Computed values

At the PBE level, rock-salt SnSe (Fm-3m) shows a conventional cell volume (Z = 4) of 221.1 Å³. At the PET-MAD-S 1.6 (machine-learned potential) level, MoGeSi (Fdd2) shows a conventional cell volume (24 atoms) of 338.6 Å³. According to HSE06, RuNb2B2 (P4/mnc) has a conventional cell volume (Z = 4) of 233.8 Å³ and a volume per atom of 11.69 Å³. According to PET-OMat-S (machine-learned potential), ordered Ba0.5Sr0.5WO4 (I-4) has a conventional cell volume of 396.5 Å³ and a number of atoms in the cell of 24. At the r2SCAN level, Ca4NaB3N6 (Im-3m) shows a conventional cell volume of 376.3 Å³, a number of formula units Z of 2 and a volume per atom of 13.44 Å³. At the r2SCAN level, Ga7Zn (Fm-3m) shows a conventional cell volume of 555.8 Å³, a number of formula units Z of 4 and a volume per atom of 17.37 Å³. According to SCAN+rVV10, Pb2Hg2MgS5 (Imm2) has a conventional cell volume (20 atoms) of 561.9 Å³. At the PET-OMat-S (machine-learned potential) level, Au2CuLa (Cmcm) shows a conventional cell volume (Z = 4) of 348.8 Å³ and a volume per atom of 21.80 Å³. According to PBEsol, B2 PtTi has a conventional cell volume (2 atoms) of 30.92 Å³. According to r2SCANh, AuRbO2 (Pmn21) has a conventional cell volume of 133.4 Å³ and a number of atoms in the cell of 8. According to r2SCAN, fluorite-type dibismuth tetroxide has a conventional cell volume of 161.9 Å³ and a number of atoms in the cell of 12. At the r2SCAN level, Cd2Sc (Fd-3m) shows a conventional cell volume of 523.7 Å³, a number of formula units Z of 8 and a volume per atom of 21.82 Å³. At the r2SCAN level, Al2Mn5Si3 (P4/mmm) shows a conventional cell volume of 125.2 Å³ and a number of atoms in the cell of 10. According to SevenNet-l3i5 (machine-learned potential), Pb2CdBa3Sr2Te8 (C2/m) has a conventional cell volume (Z = 2) of 1246 Å³. At the r2SCAN level, SnAsTe3 (R3m) shows a conventional cell volume (hexagonal axes, Z = 3) of 464.2 Å³ and a volume per atom of 30.95 Å³. According to PET-OMAD-S (machine-learned potential), PtAgW2 (Pmm2) has a conventional cell volume (Z = 1) of 61.67 Å³ and a volume per atom of 15.42 Å³.